Computed values

[r2SCAN meta-GGA] BaMg2Au3 in Cmcm: zz component of the Ba electric-field-gradient tensor in its principal axis system = 4.61 ×10²¹ V/m², EFG asymmetry parameter η at the Ba site = 0.50, magnitude of the Ba quadrupole coupling constant = 26.3 MHz, frequency of the uppermost Ba NQR line = 13.7 MHz, zz component of the Mg electric-field-gradient tensor in its principal axis system = -0.80 ×10²¹ V/m², EFG asymmetry parameter η at the Mg site = 0.27
[r2SCAN meta-GGA] Co3NiSb12 in R-3: 5p orbital population per Sb atom (occupied states) = 3.3, barycentre of the filled part of the Sb 5p band referenced to the Fermi energy = -3.64 eV
[HSE06 hybrid DFT] Mn2SCl2 in P-3m1: computed E_gap = 3.80 eV
[r2SCAN meta-GGA] CaAu2AlSi in I-4m2: R(450 nm) = 50 %, R(550 nm) = 64 %, R(633 nm) = 61 %, R(650 nm) = 61 %
[r2SCAN meta-GGA] MgHgS2 in Pna21: zz component of the Mg electric-field-gradient tensor in its principal axis system = 0.12 ×10²¹ V/m², EFG asymmetry parameter η at the Mg site = 0.93, magnitude of the Mg quadrupole coupling constant = 0.579 MHz, frequency of the uppermost Mg NQR line = 0.155 MHz
[r2SCAN meta-GGA] Mg6Cu16Si7 in Fm-3m: perceptual lightness L* = 82, color coordinate a* = -1, b* value = 5, colour coordinate C* (CIELAB) = 5
[r²SCAN+rVV10] CaEuAu2Sb2 in P3m1: magnetisation μ_0M = 0.54 T, spin polarization of the density of states at the Fermi level = 69 %
[r2SCAN meta-GGA] Sc3IrO6 in R-3: phonon free energy at 50 K = 69 meV/atom, phonon free energy at 100 K = 68 meV/atom, phonon free energy at 200 K = 61 meV/atom, phonon free energy at 298 K = 47 meV/atom, phonon free energy at 600 K = -32 meV/atom, phonon free energy at 1000 K = -191 meV/atom
[r²SCAN + SOC] Cu2CdGeTe3S in Cm (remark: The undoped crystal's own electrons and holes change the coefficient by 10 μV/K or more up to 10¹⁸ per cm³ at 300 K, up to 10¹⁹ at 600 K and up to 10²⁰ at 900 K, and the second set's often at heavier doping and lower temperature too. Those values, of which some even have their sign reversed, hang on the gap, and on giving electrons and holes the same relaxation time. r2SCAN usually makes a gap too narrow. HSE06 gives these bands a gap of 0.66 eV): σ/τ (no doping, third principal direction, T = 300 K) = 0.040 ×10¹⁸ per Ω m s, σ/τ (no doping, third principal direction, T = 600 K) = 0.52 ×10¹⁸ per Ω m s, σ/τ (no doping, third principal direction, T = 900 K) = 1.7 ×10¹⁸ per Ω m s
[DFT (PBEsol)] MnCoLi2 in P4/mmm: density of electronic states g(E) within roughly 0.2 eV on either side of the Fermi level = 0.654 states/eV per atom, mean carrier speed at the Fermi energy = 3.121 10⁵ m/s, degree of spin polarisation around E_F = 2.52 %, maximum local spin moment = 3.019 Bohr magnetons, magnetocrystalline anisotropy energy E_MCA (positive favors an easy axis) = 0.001 meV/atom, E_MCA/V (easy axis positive) = 0.012 MJ/m³
[r²SCAN + SOC] CsAgCl3 in I4/mmm, electrons (remark: The undoped crystal's own electrons and holes change the coefficient by 10 μV/K or more up to 10²¹ per cm³ at 300 K, up to 10²¹ at 600 K and up to 10²¹ at 900 K, and the second set's often at heavier doping and lower temperature too. Those values hang on the overlap, and on giving electrons and holes the same relaxation time. r2SCAN can close a real gap. HSE06 gives these bands no gap): (PF/τ)_max (300 K) = 1.7 ×10¹⁰ W/(m K² s), (PF/τ)_max (600 K) = 3.0 ×10¹⁰ W/(m K² s), (PF/τ)_max (900 K) = 2.8 ×10¹⁰ W/(m K² s)
[r²SCAN with HSE06 band edges] LaTmO3 in Pnma, Mg on Tm's site: zero-phonon line for electron capture in charge state 0 = 5.60 eV, structural relaxation energy after a defect of charge 0 captures an electron = 1.10 eV, mean energy of the phonons coupled to electron capture by a center of charge 0 = 45 meV, lower limit on the Huang–Rhys factor for electron capture by a center of charge 0 = 24.6, classical CC-diagram barrier to nonradiative electron trapping by a defect of charge 0 = 4.62 eV, emission maximum assuming radiative electron capture by a center of charge 0 = 4.51 eV